Crystal	Space group	Theory	Result
Cs2RbCa2VMo2O12	C2/c	r²SCAN	unit-cell volume (80 atoms) 1461 Å³; volume per atom 18.26 Å³
Y2Ga3N5	Imm2	HSE	unit cell volume 255.0 Å³; number of atoms in the cell 20
CaRu2As2	I4/mmm	r2SCAN+rVV10	conventional cell volume 178.6 Å³; number of atoms in the cell 10
SnNbAsO6	P312	r²SCAN	volume of the unit cell (9 atoms) 106.1 Å³; volume per atom 11.79 Å³